Simulation summary

formula & space group & theory & result \\
\hline
AgZr₄ & I4/mmm, no. 139 & r²SCAN & volume of the unit cell 219.5 Å³; number of formula units Z 2 \\
α-quartz germania & P3₁21, no. 152 & PET-OMAD-S (machine-learned potential) & volume of the unit cell (Z = 3) 122.4 Å³ \\